DFT results

Sr5MnO6 (Pca21); r²SCAN; conventional cell volume (Z = 4): 811.2 Å³
Cd$_3$HgZn$_2$TeSe$_5$ (Cm); HSE; conventional cell volume: 672.3 Å³; number of atoms in the cell: 24
BaAl$_4$O$_7$ (C2/c); HSE; conventional cell volume: 663.4 Å³; number of formula units Z: 4
Hf$_2$AuAl$_3$ (R$\bar{3}$m); DFT-LDA; conventional cell volume (hexagonal axes): 299.5 Å³; number of atoms in the cell: 18
CdHgZn$_6$S$_8$ (P3m1); GGA-PBEsol; conventional cell volume: 328.8 Å³; number of atoms in the cell: 16
K$_2$SbO$_2$(PO$_4$) (Cmcm); r²SCAN; conventional cell volume: 630.8 Å³; number of atoms in the cell: 40
CaTiF$_6$ (Fm$\bar{3}$m); GGA-PBEsol; conventional cell volume (Z = 4): 556.7 Å³
CoPtNi$_4$Al$_8$ (P2/m); MACE-MPA-0 (machine-learned potential); conventional cell volume: 190.7 Å³; number of formula units Z: 1
NbF$_5$ (C2/m); DFT-LDA; conventional cell volume (Z = 8): 613.4 Å³; volume per atom: 12.78 Å³
Ag$_2$Al$_2$Se$_3$S (C2); MS2 (remark: doubtful: this method may have relaxed the cell to another structure than the given one); conventional cell volume: 371.1 Å³; number of formula units Z: 2; volume per atom: 23.19 Å³
Ba$_3$Nb$_2$TiO$_9$ (P$\bar{3}$m1); SevenNet-0 (machine-learned potential); conventional cell volume (15 atoms): 209.3 Å³
CaAgAs (P6$_3$mc); PET-OMAD-S (machine-learned potential); conventional cell volume (Z = 2): 126.9 Å³
InAlN$_2$ (R3m); DFT-LDA; conventional cell volume (hexagonal axes, 12 atoms): 151.8 Å³
Na$_2$La$_2$TaV$_3$O$_{12}$ (C2); r²SCAN; conventional cell volume: 921.6 Å³; number of atoms in the cell: 80
monoclinic Y$_2$O$_3$ (C2/m); GGA-PBEsol; conventional cell volume (Z = 6): 404.3 Å³; volume per atom: 13.48 Å³
WTiS$_2$Se$_2$ (P$\bar{6}$m2); rev-vdW-DF2; conventional cell volume: 118.2 Å³; number of atoms in the cell: 6